r2SCAN run on polar orthorhombic hafnia (space group Pca2_1), vacancy–Zr complex (V_Hf–Zr_Hf) (remark: Zr_Hf–v_Hf(-4) may not be converged; Zr_Hf–v_Hf can rearrange into a lower defect) finished: (2-/4-) CTL above the VBM = 1.10 eV
r2SCAN+rVV10 with HSE06 band edges run on phosphorene/HfS3 bilayer (remark: this method failed a lab check: barrier for holes) finished: valence band offset E_v(HfS3) − E_v(phosphorene) = -1.20 eV
r2SCAN run on ScZr2Bi (space group Cmcm) finished: absorption cross section per unit volume of a small sphere in water from 400 to 700 nm = 13 μm²/μm³, absorption cross section per unit volume of a small sphere in water from 700 to 1350 nm = 5.8 μm²/μm³
r2SCAN+SOC run on C16H4N4Cl4 (space group P-1) finished: spin splitting of the valence band = 0.00 meV, α (VB spin splitting) = 0.00 eV Å, CB spin splitting = 0.00 meV, k-linear conduction-band spin-splitting coefficient = 0.00 eV Å
r2SCAN run on Sc3Al2Ge4 (space group C2/m) finished: reflectance (λ = 450 nm) = 50 %, reflectance (λ = 550 nm) = 54 %, reflectance (λ = 633 nm) = 54 %, reflectance (λ = 650 nm) = 54 %
r2SCAN+U run on Ag2CuMnO4 (space group P2/m), at T = 300 K finished: lattice thermal conductivity along the a axis = 6.6 W/m·K, lattice thermal conductivity along the b axis = 20 W/m·K, c-axis lattice thermal conductivity = 14 W/m·K
HSE06 with spin-orbit coupling run on Sc2ZrTe4 (space group C2/m) finished: HSE06 separation of the Weyl nodes closest to the Fermi level = 0.00 Å⁻¹, log₁₀ of the HSE06 free-electron density n (cm⁻³) at 300 K = 20.26
r2SCAN run on NiCu4Zn5 (space group P4/mmm) finished: interband contribution to ε_2 at 0.5 eV = 65, interband contribution to ε_2 at 0.75 eV = 26, interband contribution to ε_2 at 1 eV = 15, interband contribution to ε_2 at 1.25 eV = 8.4, interband contribution to ε_2 at 1.5 eV = 6.1, interband contribution to ε_2 at 2 eV = 4.8
G₀W₀@r2SCAN, before the exciton run on ordered Ba0.2Sr0.8O (space group R-3m) finished: calculated G0W0 band gap without excitonic effects = 4.92 eV
HSE06 with r2SCAN's spin-orbit shift run on Bi2Te2S/BiTeCl bilayer finished: calculated bandgap of BiTeCl = 1.54 eV
r2SCAN+rVV10 run on C15H16O4 (space group P2_1) finished: electron effective mass along a = 3.8 m0
r2SCAN run on BeZnSi2As4 (space group I-4), at T = 300 K finished: κ_L = 39 W/m·K, κ_lat without phonon-isotope scattering = 41 W/m·K, κ_lat (grain size 100 nm) = 11 W/m·K, thermal diffusivity α (lattice only) = 22 mm²/s, C_V = 1.77 MJ/(m³ K), heat-capacity-weighted relative anharmonic linewidth (% of phonon frequency) = 0.40